Q: What does r2SCAN meta-GGA give for Si1 Ti2 (No. 189)?
A: The u_rms of Ti along c at 298 K is 0.066 Å, the rms displacement of Ti perpendicular to c at 298 K is 0.064 Å, the u_rms of Si along c at 298 K is 0.073 Å and the rms displacement of Si perpendicular to c at 298 K is 0.068 Å.

Q: What does r2SCAN meta-GGA give for O2 Re1 (No. 60)?
A: The rms displacement u_rms of Re along [100] at T = 298 K is 0.040 Å, the root mean square displacement (RMSD) of Re along the crystallographic b axis at 298 K is 0.039 Å, the u_rms of Re along c at 298 K is 0.039 Å, the rms displacement u_rms of O along [100] at T = 298 K is 0.063 Å, the root mean square displacement (RMSD) of O along the crystallographic b axis at 298 K is 0.061 Å and the u_rms of O along c at 298 K is 0.057 Å.

Task: estimate the r2SCAN meta-GGA result for Al1 Ga1 O3 (No. 33).
Answer: rms displacement u_rms of Ga along [100] at T = 298 K 0.058 Å, root mean square displacement (RMSD) of Ga along the crystallographic b axis at 298 K 0.059 Å, u_rms of Ga along c at 298 K 0.063 Å, rms displacement u_rms of Al along [100] at T = 298 K 0.060 Å, root mean square displacement (RMSD) of Al along the crystallographic b axis at 298 K 0.069 Å and u_rms of Al along c at 298 K 0.064 Å

Q: What does r²SCAN+U give for Mn1 O6 Sb1 Sr2 (No. 87)?
A: The u_rms of O along c at 298 K is 0.096 Å and the rms displacement of O perpendicular to c at 298 K is 0.085 Å.

Q: What does r2SCAN meta-GGA give for O4 Sr2 Ti1 (No. 14)?
A: The rms displacement u_rms of O along [100] at T = 298 K is 0.106 Å, the root mean square displacement (RMSD) of O along the crystallographic b axis at 298 K is 0.104 Å and the u_rms of O along c at 298 K is 0.110 Å.

Task: estimate the r2SCAN meta-GGA result for HoCoGe (Pnma).
Answer: rms displacement u_rms of Ho along [100] at T = 298 K 0.074 Å, root mean square displacement (RMSD) of Ho along the crystallographic b axis at 298 K 0.074 Å, u_rms of Ho along c at 298 K 0.077 Å, rms displacement u_rms of Co along [100] at T = 298 K 0.084 Å, root mean square displacement (RMSD) of Co along the crystallographic b axis at 298 K 0.077 Å and u_rms of Co along c at 298 K 0.080 Å

Task: estimate the r²SCAN+rVV10 result for Ca1 La2 Te4 (No. 10).
Answer: rms displacement u_rms of Ca along [100] at T = 298 K 0.105 Å, root mean square displacement (RMSD) of Ca along the crystallographic b axis at 298 K 0.113 Å, u_rms of Ca along c at 298 K 0.121 Å, rms displacement u_rms of La along [100] at T = 298 K 0.118 Å, root mean square displacement (RMSD) of La along the crystallographic b axis at 298 K 0.095 Å and u_rms of La along c at 298 K 0.099 Å

Q: What does r2SCAN meta-GGA give for As1 Ca1 Pt1 (No. 109)?
A: The u_rms of Ca along c at 298 K is 0.107 Å, the rms displacement of Ca perpendicular to c at 298 K is 0.102 Å, the u_rms of Pt along c at 298 K is 0.090 Å, the rms displacement of Pt perpendicular to c at 298 K is 0.094 Å, the u_rms of As along c at 298 K is 0.082 Å and the rms displacement of As perpendicular to c at 298 K is 0.105 Å.

Task: estimate the r²SCAN+U result for Ga2 O9 V4 (No. 15).
Answer: rms displacement u_rms of Ga along [100] at T = 298 K 0.062 Å, root mean square displacement (RMSD) of Ga along the crystallographic b axis at 298 K 0.060 Å, u_rms of Ga along c at 298 K 0.065 Å, rms displacement u_rms of V along [100] at T = 298 K 0.058 Å, root mean square displacement (RMSD) of V along the crystallographic b axis at 298 K 0.058 Å and u_rms of V along c at 298 K 0.061 Å

Task: estimate the r²SCAN+rVV10 result for Na2S·5H2O (Cmcm).
Answer: rms displacement u_rms of Na along [100] at T = 298 K 0.143 Å, root mean square displacement (RMSD) of Na along the crystallographic b axis at 298 K 0.147 Å, u_rms of Na along c at 298 K 0.145 Å, rms displacement u_rms of O along [100] at T = 298 K 0.151 Å, root mean square displacement (RMSD) of O along the crystallographic b axis at 298 K 0.166 Å and u_rms of O along c at 298 K 0.143 Å

Q: What does r²SCAN+rVV10 give for Nb2 Ni1 S4 Se2 (No. 12)?
A: The rms displacement u_rms of Se along [100] at T = 298 K is 0.104 Å, the root mean square displacement (RMSD) of Se along the crystallographic b axis at 298 K is 0.082 Å, the u_rms of Se along c at 298 K is 0.096 Å, the rms displacement u_rms of S along [100] at T = 298 K is 0.100 Å, the root mean square displacement (RMSD) of S along the crystallographic b axis at 298 K is 0.090 Å and the u_rms of S along c at 298 K is 0.091 Å.

Q: What does r²SCAN+U give for F6 Ni1 Ti1 (No. 148)?
A: The u_rms of Ni along c at 298 K is 0.078 Å, the rms displacement of Ni perpendicular to c at 298 K is 0.082 Å, the u_rms of Ti along c at 298 K is 0.073 Å, the rms displacement of Ti perpendicular to c at 298 K is 0.078 Å, the u_rms of F along c at 298 K is 0.113 Å and the rms displacement of F perpendicular to c at 298 K is 0.111 Å.

Task: estimate the r²SCAN+rVV10 result for Fe5 K7 S10 (No. 15).
Answer: rms displacement u_rms of K along [100] at T = 298 K 0.160 Å, root mean square displacement (RMSD) of K along the crystallographic b axis at 298 K 0.154 Å, u_rms of K along c at 298 K 0.148 Å, rms displacement u_rms of Fe along [100] at T = 298 K 0.105 Å, root mean square displacement (RMSD) of Fe along the crystallographic b axis at 298 K 0.120 Å and u_rms of Fe along c at 298 K 0.115 Å

Q: What does r2SCAN meta-GGA give for B25 Mg2 (No. 118)?
A: The u_rms of Mg along c at 298 K is 0.090 Å, the rms displacement of Mg perpendicular to c at 298 K is 0.081 Å, the u_rms of B along c at 298 K is 0.059 Å and the rms displacement of B perpendicular to c at 298 K is 0.057 Å.

Q: What does r2SCAN meta-GGA give for La2SeSF2 (P4mm)?
A: The u_rms of La along c at 298 K is 0.086 Å, the rms displacement of La perpendicular to c at 298 K is 0.075 Å, the u_rms of Se along c at 298 K is 0.086 Å, the rms displacement of Se perpendicular to c at 298 K is 0.080 Å, the u_rms of S along c at 298 K is 0.092 Å and the rms displacement of S perpendicular to c at 298 K is 0.087 Å.

Task: estimate the r²SCAN+rVV10 result for Ca6 S1 Se5 (No. 12).
Answer: rms displacement u_rms of S along [100] at T = 298 K 0.091 Å, root mean square displacement (RMSD) of S along the crystallographic b axis at 298 K 0.091 Å and u_rms of S along c at 298 K 0.091 Å

Task: estimate the r²SCAN+rVV10 result for Br1 Cl3 K2 Pd1 (No. 38).
Answer: rms displacement u_rms of K along [100] at T = 298 K 0.146 Å, root mean square displacement (RMSD) of K along the crystallographic b axis at 298 K 0.168 Å, u_rms of K along c at 298 K 0.165 Å, rms displacement u_rms of Pd along [100] at T = 298 K 0.144 Å, root mean square displacement (RMSD) of Pd along the crystallographic b axis at 298 K 0.126 Å and u_rms of Pd along c at 298 K 0.132 Å

Task: estimate the r²SCAN+U result for CaNi2O3(O2) (Pmmn).
Answer: rms displacement u_rms of Ca along [100] at T = 298 K 0.073 Å, root mean square displacement (RMSD) of Ca along the crystallographic b axis at 298 K 0.126 Å, u_rms of Ca along c at 298 K 0.092 Å, rms displacement u_rms of Ni along [100] at T = 298 K 0.066 Å, root mean square displacement (RMSD) of Ni along the crystallographic b axis at 298 K 0.065 Å and u_rms of Ni along c at 298 K 0.081 Å

Q: What does r2SCAN meta-GGA give for CaAlSiO4F (C2/c)?
A: The rms displacement u_rms of F along [100] at T = 298 K is 0.094 Å, the root mean square displacement (RMSD) of F along the crystallographic b axis at 298 K is 0.069 Å and the u_rms of F along c at 298 K is 0.060 Å.

Q: What does r2SCAN meta-GGA give for As1 Au1 Si1 (No. 5)?
A: The rms displacement u_rms of Au along [100] at T = 298 K is 0.088 Å, the root mean square displacement (RMSD) of Au along the crystallographic b axis at 298 K is 0.074 Å, the u_rms of Au along c at 298 K is 0.070 Å, the rms displacement u_rms of Si along [100] at T = 298 K is 0.089 Å, the root mean square displacement (RMSD) of Si along the crystallographic b axis at 298 K is 0.078 Å and the u_rms of Si along c at 298 K is 0.074 Å.

Q: What does r²SCAN+rVV10 give for As1 Ca1 Se1 Y1 (No. 160)?
A: The u_rms of Se along c at 298 K is 0.082 Å and the rms displacement of Se perpendicular to c at 298 K is 0.084 Å.

Q: What does r²SCAN+U give for B2 Mn1 O6 Sr1 (No. 148)?
A: The u_rms of O along c at 298 K is 0.098 Å and the rms displacement of O perpendicular to c at 298 K is 0.075 Å.

Task: estimate the r2SCAN meta-GGA result for Ga9 O2 S13 Tl3 (No. 174).
Answer: u_rms of S along c at 298 K 0.151 Å and rms displacement of S perpendicular to c at 298 K 0.119 Å

Task: estimate the r²SCAN+U result for double perovskite La2CoIrO6.
Answer: rms displacement u_rms of Ir along [100] at T = 298 K 0.058 Å, root mean square displacement (RMSD) of Ir along the crystallographic b axis at 298 K 0.058 Å, u_rms of Ir along c at 298 K 0.058 Å, rms displacement u_rms of O along [100] at T = 298 K 0.086 Å, root mean square displacement (RMSD) of O along the crystallographic b axis at 298 K 0.090 Å and u_rms of O along c at 298 K 0.085 Å